Computed values

r2SCAN+rVV10 predicts that Bi4Pt3Te2 (#143) has a volume of the unit cell (Z = 4) of 903.2 Å³.
DFT-PBE predicts that cubic lead hafnate (#221) has a volume of the unit cell of 72.22 Å³ and a number of atoms in the cell of 5.
DFT-PBEsol gives HgTi3 (#221) a volume of the unit cell of 67.79 Å³ and a number of formula units Z of 1.
MACE-MPA-0+D3(BJ) (machine-learned potential) predicts that NbLiS3 (#161) has a volume of the unit cell (hexagonal axes, Z = 6) of 551.0 Å³.
EAM (force field) gives NiPtCoFe (#99) a volume of the unit cell of 46.19 Å³ and a number of atoms in the cell of 4.
PET-OMat-S (machine-learned potential) gives Cu2Co2AlTa (#44) a volume of the unit cell (12 atoms) of 153.0 Å³.
r2SCAN+rVV10 gives Ho2NdK3Te6 (#12) a volume of the unit cell of 847.0 Å³ and a number of formula units Z of 2.
r2SCAN+rVV10 gives AgMgGaTe3 (C222) a volume of the unit cell (Z = 4) of 749.3 Å³.